DFT results

Mn4Ni5Zn [P4/mmm]
functional: r²SCAN
ΔE_hull: 6 meV per atom
cohesive energy: 4.05 eV atom⁻¹
density of states at the Fermi level: 0.40 per eV per atom
unrenormalized Sommerfeld coefficient γ_0: 9.5 mJ/(mol K²)
density: 7.84 g cm⁻³

Pt2MnHf8 [No. 12]
functional: r²SCAN
ΔE_hull: 99 meV per atom
cohesive energy: 6.34 eV atom⁻¹
density of states at the Fermi level: 0.38 per eV per atom
unrenormalized Sommerfeld coefficient γ_0: 9.9 mJ/(mol K²)
density: 14.14 g cm⁻³
DFT+SOC formation energy: -0.396 eV atom⁻¹

ZrTi3In2N2 [P3m1]
functional: r²SCAN
ΔE_hull: 20 meV per atom
cohesive energy: 5.46 eV atom⁻¹
density of states at the Fermi level: 0.45 per eV per atom
unrenormalized Sommerfeld coefficient γ_0: 8.40 mJ/(mol K²)
density: 6.76 g cm⁻³

InCu4 [No. 87]
functional: r²SCAN
ΔE_hull: 40 meV per atom
cohesive energy: 3.58 eV atom⁻¹
density of states at the Fermi level: 0.29 per eV per atom
unrenormalized Sommerfeld coefficient γ_0: 3.45 mJ/(mol K²)
density: 9.17 g cm⁻³

Yb5Si3O12S [No. 176]
functional: r²SCAN
ΔE_hull: 0.0 meV per atom
cohesive energy: 6.22 eV atom⁻¹
density of states at the Fermi level: 0.91 per eV per atom
unrenormalized Sommerfeld coefficient γ_0: 44.9 mJ/(mol K²)
density: 7.34 g cm⁻³
DFT+SOC formation energy: -3.327 eV atom⁻¹
experiment: density = 7.34 g/cm³ (hexagonal, single crystal, X-ray density)

Au3Ca6N [No. 14]
functional: r²SCAN
ΔE_hull: 49 meV per atom
cohesive energy: 3.52 eV atom⁻¹
density of states at the Fermi level: 0.38 per eV per atom
unrenormalized Sommerfeld coefficient γ_0: 9.0 mJ/(mol K²)
density: 5.43 g cm⁻³
DFT+SOC formation energy: -0.771 eV atom⁻¹

copper germanium selenide (Cu2GeSe3) [No. 157]
functional: r²SCAN
ΔE_hull: 94 meV per atom
cohesive energy: 3.42 eV atom⁻¹
density of states at the Fermi level: 0.44 per eV per atom
unrenormalized Sommerfeld coefficient γ_0: 6.24 mJ/(mol K²)
density: 5.54 g cm⁻³
experiment: Cu2GeSe3 (tetragonal): density = 5.57 g/cm³ (300 K)

Eu2BN2Cl [R-3m]
functional: r²SCAN
ΔE_hull: 0.0 meV per atom
cohesive energy: 5.26 eV atom⁻¹
density of states at the Fermi level: 0.04 per eV per atom
unrenormalized Sommerfeld coefficient γ_0: 0.60 mJ/(mol K²)
density: 5.31 g cm⁻³

CuCoGe [No. 129]
functional: r²SCAN
ΔE_hull: 109 meV per atom
cohesive energy: 4.13 eV atom⁻¹
density of states at the Fermi level: 0.31 per eV per atom
unrenormalized Sommerfeld coefficient γ_0: 2.19 mJ/(mol K²)
density: 8.41 g cm⁻³

Ga2ZnPdLa [No. 119]
functional: r²SCAN
ΔE_hull: 34 meV per atom
cohesive energy: 3.74 eV atom⁻¹
density of states at the Fermi level: 0.57 per eV per atom
unrenormalized Sommerfeld coefficient γ_0: 6.70 mJ/(mol K²)
density: 7.62 g cm⁻³

PtBaBr5 [No. 15]
functional: r2SCAN+rVV10
ΔE_hull: 47 meV per atom
cohesive energy: 3.50 eV atom⁻¹
density of states at the Fermi level: 0.03 per eV per atom
unrenormalized Sommerfeld coefficient γ_0: 0.49 mJ/(mol K²)
density: 5.96 g cm⁻³
DFT+SOC formation energy: -1.243 eV atom⁻¹

Ru4MoZr5 [No. 123]
functional: r²SCAN
ΔE_hull: 33 meV per atom
cohesive energy: 6.49 eV atom⁻¹
density of states at the Fermi level: 0.47 per eV per atom
unrenormalized Sommerfeld coefficient γ_0: 11.1 mJ/(mol K²)
density: 9.04 g cm⁻³